a dielectric-dependent hybrid + SOC predicts that the interface of β-(Al0.375Ga0.625)2O3 with β-AlGaO3 (substrate: β-(Al0.375Ga0.625)2O3(001)) (remark: this method failed a lab check: barrier for holes) has a hole barrier from β-(Al0.375Ga0.625)2O3 into β-AlGaO3 of 0.063 eV.
a dielectric-dependent hybrid + SOC predicts that the interface of NaTaO<sub>3</sub> with SrSnO<sub>3</sub> (substrate: GdScO<sub>3</sub>(001)) has a hole barrier from NaTaO<sub>3</sub> into SrSnO<sub>3</sub> of 0.477 eV, a calculated band gap E<sub>g</sub> of NaTaO<sub>3</sub> of 4.162 eV and a calculated band gap E<sub>g</sub> of SrSnO<sub>3</sub> of 4.499 eV.
HSE06 + SOC gives Al0.8125Ga0.1875As0.875P0.125/In0.3125Al0.6875As0.3125P0.6875 on GaAs(001) a hole barrier from Al<sub>0.8125</sub>Ga<sub>0.1875</sub>As<sub>0.875</sub>P<sub>0.125</sub> into In<sub>0.3125</sub>Al<sub>0.6875</sub>As<sub>0.3125</sub>P<sub>0.6875</sub> of 0.187 eV, a calculated band gap E<sub>g</sub> of Al<sub>0.8125</sub>Ga<sub>0.1875</sub>As<sub>0.875</sub>P<sub>0.125</sub> of 1.968 eV and a calculated band gap E<sub>g</sub> of In<sub>0.3125</sub>Al<sub>0.6875</sub>As<sub>0.3125</sub>P<sub>0.6875</sub> of 2.042 eV.
In the lab, the interface of SrTiO3 with LaAlO3 shows a valence band offset of 0.35 eV (SrTiO3's edge is the higher, LaAlO3 film grown by molecular beam epitaxy on SrTiO3, core-level photoemission). a dielectric-dependent hybrid + SOC gives the interface of SrTiO<sub>3</sub> with LaAlO<sub>3</sub> (substrate: LaAlO<sub>3</sub>(001)) a hole barrier from SrTiO<sub>3</sub> into LaAlO<sub>3</sub> of 0.112 eV, a calculated band gap E<sub>g</sub> of SrTiO<sub>3</sub> of 3.705 eV and a calculated band gap E<sub>g</sub> of LaAlO<sub>3</sub> of 5.680 eV.
a dielectric-dependent hybrid + SOC predicts that the interface of AgNb<sub>0.75</sub>Sb<sub>0.25</sub>O<sub>3</sub> with SrTiO<sub>3</sub> (substrate: PbTiO<sub>3</sub>(001)) has a hole barrier from AgNb<sub>0.75</sub>Sb<sub>0.25</sub>O<sub>3</sub> into SrTiO<sub>3</sub> of 0.299 eV, a calculated band gap E<sub>g</sub> of AgNb<sub>0.75</sub>Sb<sub>0.25</sub>O<sub>3</sub> of 2.534 eV and a calculated band gap E<sub>g</sub> of SrTiO<sub>3</sub> of 3.431 eV.
a dielectric-dependent hybrid + SOC gives the interface of Ba<sub>0.5</sub>Sr<sub>0.5</sub>ZrO<sub>3</sub> with SrZrO<sub>3</sub> (substrate: SrZr<sub>0.25</sub>Sn<sub>0.75</sub>O<sub>3</sub>(001)) a hole barrier from Ba<sub>0.5</sub>Sr<sub>0.5</sub>ZrO<sub>3</sub> into SrZrO<sub>3</sub> of 0.0665 eV, a calculated band gap E<sub>g</sub> of Ba<sub>0.5</sub>Sr<sub>0.5</sub>ZrO<sub>3</sub> of 5.58 eV and a calculated band gap E<sub>g</sub> of SrZrO<sub>3</sub> of 5.91 eV.
HSE06 + SOC gives ZnO/Mg0.125Cd0.125Zn0.75O on In0.125Ga0.875N(0001) (remark: this method failed a lab check: barrier for holes) a hole barrier from ZnO into Mg<sub>0.125</sub>Cd<sub>0.125</sub>Zn<sub>0.75</sub>O of 0.0839 eV.
a dielectric-dependent hybrid + SOC gives the interface of Na<sub>0.5</sub>Ag<sub>0.5</sub>NbO<sub>3</sub> with YGa<sub>0.75</sub>Lu<sub>0.25</sub>O<sub>3</sub> (substrate: NdGaO<sub>3</sub>(001)) a hole barrier from Na<sub>0.5</sub>Ag<sub>0.5</sub>NbO<sub>3</sub> into YGa<sub>0.75</sub>Lu<sub>0.25</sub>O<sub>3</sub> of 0.735 eV, a calculated band gap E<sub>g</sub> of Na<sub>0.5</sub>Ag<sub>0.5</sub>NbO<sub>3</sub> of 2.391 eV and a calculated band gap E<sub>g</sub> of YGa<sub>0.75</sub>Lu<sub>0.25</sub>O<sub>3</sub> of 6.162 eV.
a dielectric-dependent hybrid + SOC gives the interface of β-(Al<sub>0.25</sub>Ga<sub>0.75</sub>)<sub>2</sub>O<sub>3</sub> with β-Al<sub>0.5</sub>In<sub>0.25</sub>Ga<sub>1.25</sub>O<sub>3</sub> (substrate: β-Ga<sub>2</sub>O<sub>3</sub>(001)) (remark: this method failed a lab check: barrier for holes) a hole barrier from β-(Al0.25Ga0.75)2O3 into β-Al0.5In0.25Ga1.25O3 of -0.028 eV.
a dielectric-dependent hybrid + SOC gives the interface of LaInO<sub>3</sub> with SrSnO<sub>3</sub> (substrate: LaInO<sub>3</sub>(001)) a hole barrier from LaInO<sub>3</sub> into SrSnO<sub>3</sub> of 0.650 eV, a calculated band gap E<sub>g</sub> of LaInO<sub>3</sub> of 4.78 eV and a calculated band gap E<sub>g</sub> of SrSnO<sub>3</sub> of 3.94 eV.
HSE06 + SOC predicts that ZnO/Mg0.375Zn0.625O on ZnO(0001) (remark: this method failed a lab check: barrier for holes) has a hole barrier from ZnO into Mg<sub>0.375</sub>Zn<sub>0.625</sub>O of 0.360 eV.
HSE06 + SOC gives the interface of InAlP (50% In) with InAlAs (31.25% In) (substrate: In<sub>0.5</sub>Al<sub>0.5</sub>P(001)) a hole barrier from In<sub>0.5</sub>Al<sub>0.5</sub>P into In<sub>0.3125</sub>Al<sub>0.6875</sub>As of -0.512 eV, a calculated band gap E<sub>g</sub> of In<sub>0.5</sub>Al<sub>0.5</sub>P of 2.191 eV and a calculated band gap E<sub>g</sub> of In<sub>0.3125</sub>Al<sub>0.6875</sub>As of 1.789 eV.